First-principles data

Ni2CoCuSn4 (space group P-3m1) by HSE06 → volume of the unit cell (8 atoms) 137.9 Å³, volume per atom 17.24 Å³
MgAl2O4 (magnesium aluminum oxide) (space group Pmma) by r²SCAN → volume of the unit cell (Z = 2) 133.0 Å³